First-principles data

Task: estimate the N12 result for V₄CrW (space group P2/m, #10).
Answer: conventional cell volume (6 atoms) 78.69 Å³ and volume per atom 13.12 Å³

Task: estimate the r2SCAN result for Sn₃SiSe₅O₃ (space group C2, #5).
Answer: conventional cell volume (Z = 2) 570.1 Å³

Task: estimate the LDA result for ordered Cu₂Zn₀.₅Cd₀.₅GeSSe₃ (space group Cm, #8).
Answer: conventional cell volume 676.1 Å³ and number of atoms in the cell 32

Task: estimate the MS2 result for antiperovskite Sc₃AlC (space group Pm3̄m, #221).
Answer: conventional cell volume (Z = 1) 91.88 Å³

Task: estimate the PET-OMat-S (machine-learned potential) result for Sr₂TiBiSe₆ (space group R3̄, #148).
Answer: conventional cell volume (hexagonal axes) 866.8 Å³ and number of formula units Z 3

Q: What does HSEsol+SOC give for Ta₂Ru₃ (space group Fmmm, #69)?
A: The conventional cell volume is 303.8 Å³ and the number of atoms in the cell is 20.

Q: What does r2SCAN+rVV10 give for Y₂AuSn (space group Amm2, #38)?
A: The conventional cell volume (Z = 2) is 205.7 Å³ and the volume per atom is 25.71 Å³.

Task: estimate the PET-OMat-S (machine-learned potential) result for VNbO₄ (space group I4̄m2, #119).
Answer: conventional cell volume 155.0 Å³, number of formula units Z 2 and volume per atom 12.92 Å³

Q: What does MACE-MPA-0 (machine-learned potential) give for FeIrPd₂ (space group Fm3̄m, #225)?
A: The conventional cell volume is 240.0 Å³ and the number of formula units Z is 4.

Task: estimate the PBEsol result for Zr₄ZnSnC₂ (space group P6̄m2, #187).
Answer: conventional cell volume 136.9 Å³ and number of atoms in the cell 8

Q: What does PBE give for NaI₄Br₅ (space group I4̄, #82)?
A: The conventional cell volume is 1386 Å³ and the number of formula units Z is 2.

Task: estimate the HSE06 result for ordered AlP₀.₅As₀.₅ (space group Pmn2₁, #31).
Answer: conventional cell volume 345.9 Å³, number of atoms in the cell 16 and volume per atom 21.62 Å³

Task: estimate the RPBE result for CdSc₂S₄ (space group Fd3̄m, #227).
Answer: conventional cell volume (Z = 8) 1310 Å³

Q: What does HSE06 give for AgNi₃Fe₂O₄(BO₃)₂ (space group Pbam, #55)?
A: The conventional cell volume (Z = 2) is 352.8 Å³.

Task: estimate the revPBE result for cubic praseodymium dihydride.
Answer: conventional cell volume 175.0 Å³ and number of atoms in the cell 12

Task: estimate the SevenNet-l3i5 (machine-learned potential) result for TaZrSe₂ (space group P6₃/mmc, #194).
Answer: conventional cell volume 181.0 Å³, number of formula units Z 2 and volume per atom 22.63 Å³

Task: estimate the r2SCAN result for Sr₃Al₂Si₃O₁₂ (space group Ia3̄d, #230).
Answer: conventional cell volume (Z = 8) 1797 Å³

Q: What does r2SCAN+rVV10 give for Hg4CdTeSe4 (space group I-4m2)?
A: The conventional cell volume is 599.6 Å³ and the number of atoms in the cell is 20.

Task: estimate the LDA result for Zr4C2SSe (space group P-6m2).
Answer: conventional cell volume 122.2 Å³ and number of formula units Z 1

Task: estimate the r2SCAN result for Cd₅OS₄ (space group I4̄, #82).
Answer: conventional cell volume 464.0 Å³, number of atoms in the cell 20 and volume per atom 23.20 Å³

Task: estimate the PET-OMAD-S (machine-learned potential) result for KNaPdH₄ (space group I4̄m2, #119).
Answer: conventional cell volume 219.8 Å³, number of atoms in the cell 14 and volume per atom 15.70 Å³

Q: What does r2SCAN give for Ga₂BAs₃ (space group P3m1, #156)?
A: The conventional cell volume (6 atoms) is 118.4 Å³.

Task: estimate the PBEsol result for Co2B (space group I4/mcm).
Answer: conventional cell volume (Z = 4) 100.6 Å³

Q: What does PET-OMat-S (machine-learned potential) give for ScCo₃B₂ (space group P6/mmm, #191)?
A: The conventional cell volume is 61.44 Å³ and the number of formula units Z is 1.